First-principles data

According to HSE06, as a correction to r2SCAN+rVV10, the (110) surface of RbGaTe2 (I-42d) has a surface ionisation energy by HSE06 of 4.92 eV and a surface electron affinity by HSE06 at the most stable face of 2.81 eV.
According to HSE06, as a correction to r2SCAN+rVV10, orthorhombic O1 Sn1 (001) (Cmce) has a surface ionisation energy by HSE06 of 5.24 eV and a surface electron affinity by HSE06 of 3.37 eV. When O1 Sn1 (P4/nmm) is measured, the surface ionisation energy is 4.65 eV (film, p-type, measured in air, photoelectron spectroscopy in air) and the surface electron affinity is 3.8 eV (printed film about 4 nm thick, UPS).
According to HSE06, as a correction to r2SCAN+rVV10, the (010) surface of Mg2HgTe3 (Cc) has a surface ionisation energy by HSE06 of 6.09 eV and a surface electron affinity by HSE06 at the most stable face of 4.01 eV.
At the HSE06, as a correction to r2SCAN+rVV10 level, tetragonal Cd2 Ge1 S4 (101) (I-42m) shows a surface ionisation energy by HSE06 of 7.20 eV and a surface electron affinity by HSE06 at the most stable face of 3.99 eV.